{"formula": "YAlO3(001) [Pnma] covered by La2Zr2O7(110) [Fd-3m]", "xc": "r2SCAN+rVV10", "work of separation (WoS) [J/m^2]": 1.18, "shortest interatomic distance across the interface [Å]": 1.90, "interface dipole [eV]": -0.225}
{"formula": "VN(100) [Fm-3m] covered by Nb3Pt(110) [Pm-3n]", "xc": "r2SCAN+rVV10", "work of separation (WoS) [J/m^2]": 3.85, "shortest interatomic distance across the interface [Å]": 2.00, "contact potential difference [eV]": 0.299}
{"formula": "RuSi(110) [P213] covered by PdTe(10-10) [P63/mmc]", "xc": "r2SCAN+rVV10", "remark": "this method failed a lab check: work of separation", "work of separation (WoS) [J/m^2]": 2.09}
{"formula": "CaSnO3(0001) [R-3] covered by BaMoO3(111) [Pm-3m]", "xc": "r2SCAN+rVV10", "remark": "this method failed a lab check: work of separation", "work of separation (WoS) [J/m^2]": 2.63}
{"formula": "I-42d CdSnP2(101) on P-3m1 Mg3Nb6O11(01-12)", "xc": "r2SCAN+rVV10", "work of separation (WoS) [J/m^2]": 1.86, "shortest interatomic distance across the interface [Å]": 2.33, "interface dipole [eV]": 1.28}
{"formula": "Fm-3m CoSi2(111) on I4/mcm Hf2Si(101)", "xc": "r2SCAN+rVV10", "work of separation (WoS) [J/m^2]": 3.69, "shortest interatomic distance across the interface [Å]": 2.38, "contact potential difference [eV]": 1.70}
{"formula": "R3m MoS2(0001) on R-3m LaCuO2(01-12)", "xc": "r2SCAN+rVV10", "work of separation (WoS) [J/m^2]": 0.43, "shortest interatomic distance across the interface [Å]": 2.89, "interface dipole [eV]": 0.43}
{"formula": "Fm-3m Al(110) on P42/mnm CrO2(110), fit 4", "xc": "r2SCAN+rVV10", "work of separation (WoS) [J/m^2]": 2.79, "shortest interatomic distance across the interface [Å]": 1.72, "contact potential difference [eV]": -1.83}
{"formula": "P21/m TaSe3(001) on Fd-3m PrPt2(111)", "xc": "r2SCAN+rVV10", "work of separation (WoS) [J/m^2]": 1.93, "shortest interatomic distance across the interface [Å]": 2.40, "contact potential difference [eV]": 1.58}
{"formula": "Ga2AsP(001) [P-4m2] [zincblende (100)] covered by Cu(100) [Fm-3m]", "xc": "r2SCAN+rVV10", "remark": "this method failed a lab check: work of separation", "work of separation (WoS) [J/m^2]": 1.90}
{"formula": "ZrSe2(0001) [P-3m1] covered by Ca3SiO(001) [Pnma], lattice match 2", "xc": "r2SCAN+rVV10", "work of separation (WoS) [J/m^2]": 1.12, "shortest interatomic distance across the interface [Å]": 2.81}
{"formula": "NbC(100) [Fm-3m] covered by RuO2(110) [P42/mnm]", "xc": "r2SCAN+rVV10", "work of separation (WoS) [J/m^2]": 2.06, "shortest interatomic distance across the interface [Å]": 1.94, "contact potential difference [eV]": 1.73}
{"formula": "GaSb(111)B [F-43m] covered by YCu5(0001) [P6/mmm], lattice match 2", "xc": "r2SCAN+rVV10", "remark": "this method failed a lab check: work of separation", "work of separation (WoS) [J/m^2]": 2.22}
{"formula": "CuInS2(110) [I-42d] covered by Cu3NbS4(110) [P-43m]", "xc": "r2SCAN+rVV10", "work of separation (WoS) [J/m^2]": 0.738, "shortest interatomic distance across the interface [Å]": 2.19}
{"formula": "SnO2(100) [P42/mnm] covered by Nb2O5(100) [C2/c], lattice match 3", "xc": "r2SCAN+rVV10", "work of separation (WoS) [J/m^2]": 1.55, "shortest interatomic distance across the interface [Å]": 2.02, "interface dipole [eV]": -0.148}
{"formula": "SiC(110) [F-43m] covered by YB12(110) [Fm-3m]", "xc": "r2SCAN+rVV10", "remark": "this method failed a lab check: work of separation", "work of separation (WoS) [J/m^2]": 4.15}